Simulation summary

[r²SCAN] NiRh5Zn6 (Immm, no. 71): energy above the hull (EAH) = 0.0 meV/atom, cohesive energy of the solid = 3.80 eV/atom, DOS at the Fermi level = 0.44 per eV per atom, band value of the electronic specific heat coefficient = 12.6 mJ/(mol K²), calculated density = 10.24 g/cm^3
[r²SCAN+rVV10] glassy Al0.61Nb0.39O1.89 (remark: a learned potential made the glass): S_vib(300 K) = 1.88 k_B per atom, zero-point vibrational energy = 82.8 meV/atom
[r²SCAN] Fe2Sb3Te (Pm, no. 6): energy above the hull (EAH) = 76 meV/atom, cohesive energy of the solid = 3.17 eV/atom, DOS at the Fermi level = 0.29 per eV per atom, band value of the electronic specific heat coefficient = 4.08 mJ/(mol K²), calculated density = 7.94 g/cm^3, energy of formation including the spin-orbit interaction = 0.035 eV/atom
[PBEsol+DMFT] La2NiGaC (P4/mmm, no. 123): γel = 11.480 mJ/(mol K²)
[PET-OMAD-S (machine-learned potential)] Ni2GaAl (P4/mmm, no. 123): lowest zone-center optical phonon frequency (negative if imaginary) = 154.8 cm^-1, orientation-averaged linear thermal expansion coefficient αL(300 K) = 16.34 ppm/K, mode-averaged Grüneisen parameter at T = 300 K = 2.335, molar heat capacity at constant pressure and 300 K = 95.48 J/(mol K), standard entropy at 298.15 K = 123.96 J/(mol K)
[r²SCAN] Sc2CoNiGa (Imm2): energy above the hull (EAH) = 44 meV/atom, cohesive energy of the solid = 4.55 eV/atom, DOS at the Fermi level = 0.62 per eV per atom, band value of the electronic specific heat coefficient = 7.30 mJ/(mol K²), calculated density = 5.89 g/cm^3
[PBEsol+DMFT] Co6Zn3Sn2Pb (Immm, no. 71): γel = 47.23 mJ/(mol K²)
[r²SCAN] Ac3ZnGe (C2/m): energy above the hull (EAH) = 81 meV/atom, cohesive energy of the solid = 3.62 eV/atom, DOS at the Fermi level = 0.77 per eV per atom, band value of the electronic specific heat coefficient = 9.10 mJ/(mol K²), calculated density = 7.99 g/cm^3, energy of formation including the spin-orbit interaction = -0.433 eV/atom
[r²SCAN] Ba2Pd6AgSb (C2/m): energy above the hull (EAH) = 72 meV/atom, cohesive energy of the solid = 3.93 eV/atom, DOS at the Fermi level = 0.36 per eV per atom, band value of the electronic specific heat coefficient = 8.4 mJ/(mol K²), calculated density = 8.14 g/cm^3, energy of formation including the spin-orbit interaction = -0.512 eV/atom
[PBEsol+DMFT] NiCo (Fddd, no. 70): γel = 51.94 mJ/(mol K²)
[r²SCAN] In3Ga2Bi (Pn-3m, no. 224): energy above the hull (EAH) = 113 meV/atom, cohesive energy of the solid = 2.44 eV/atom, DOS at the Fermi level = 0.50 per eV per atom, band value of the electronic specific heat coefficient = 7.02 mJ/(mol K²), calculated density = 7.09 g/cm^3, energy of formation including the spin-orbit interaction = 0.089 eV/atom
[a learned potential, harmonic, at constant volume, without any electrons' part, on a structure that the potential relaxed and DFT didn't] K2MnF6 (potassium hexafluoromanganate(IV)) (Fm-3m, no. 225): harmonic heat capacity at 298 K by a learned potential = 187.2 J/(mol K)
[r²SCAN] Nb4V2Si5 (Ibam, no. 72): Cv(50 K) = 29 J/(mol K), Cv(100 K) = 109 J/(mol K), Cv(200 K) = 202 J/(mol K), Cv(298 K) = 238 J/(mol K), Cv(600 K) = 264 J/(mol K), Cv(1000 K) = 271 J/(mol K)
[r²SCAN] MgSi(BO3)2 (R-3, no. 148): Cv(50 K) = 4 J/(mol K), Cv(100 K) = 28 J/(mol K), Cv(200 K) = 92 J/(mol K), Cv(298 K) = 138 J/(mol K), Cv(600 K) = 204 J/(mol K), Cv(1000 K) = 230 J/(mol K)
[r²SCAN, quasi-harmonic to first order, at constant pressure, with the electrons' part, if any] Sr3Ga3N5 (P-1, no. 2): r2SCAN-calculated heat capacity Cp at 300 K = 226 J/(mol K)
[r²SCAN+rVV10] glassy Zr0.69Nb0.21Ge0.05Te0.05O2.105 (remark: a learned potential made the glass): S_vib(300 K) = 2.25 k_B per atom, zero-point vibrational energy = 69.8 meV/atom
[r²SCAN] Cu2HgGeSe2S2 (C2, no. 5): entropy of lattice vibrations at 50 K = 49.6 J/(mol K), entropy of lattice vibrations at 100 K = 118.4 J/(mol K), entropy of lattice vibrations at 200 K = 224.8 J/(mol K), entropy of lattice vibrations at 298 K = 296.8 J/(mol K), entropy of lattice vibrations at 600 K = 431.2 J/(mol K), entropy of lattice vibrations at 1000 K = 532.0 J/(mol K)
[r²SCAN] Nb2Zn3Al (R-3m): energy above the hull (EAH) = 0.0 meV/atom, cohesive energy of the solid = 3.80 eV/atom, DOS at the Fermi level = 0.50 per eV per atom, band value of the electronic specific heat coefficient = 7.14 mJ/(mol K²), calculated density = 7.57 g/cm^3
[PBEsol+DMFT] ScNiZn4 (P-6m2): γel = 7.776 mJ/(mol K²)
[r²SCAN+rVV10] Y2SbTe (P4/mmm): energy above the hull (EAH) = 6 meV/atom, cohesive energy of the solid = 5.02 eV/atom, DOS at the Fermi level = 0.35 per eV per atom, band value of the electronic specific heat coefficient = 3.28 mJ/(mol K²), calculated density = 6.08 g/cm^3, energy of formation including the spin-orbit interaction = -1.517 eV/atom
[PBEsol+DMFT] Fe2CrCSn (P4/mmm, no. 123), uniaxial strain ε = -3% along [001]: γel = 85.75 mJ/(mol K²)
[PBEsol+DMFT] TaPdNiTe3 (P2_1/m, no. 11), sheet, 1 ML: γel = 3.834 mJ/(mol K²)
[r²SCAN+U] FeGaF6 (R-3, no. 148): Cv(50 K) = 23.2 J/(mol K), Cv(100 K) = 72.8 J/(mol K), Cv(200 K) = 135.2 J/(mol K), Cv(298 K) = 163.2 J/(mol K), Cv(600 K) = 188.8 J/(mol K), Cv(1000 K) = 195.2 J/(mol K)
[r²SCAN, harmonic, at constant volume] Cu4W5O17 (P-1, no. 2): harmonic vibrational heat capacity at 298 K calculated with r2SCAN = 491 J/(mol K)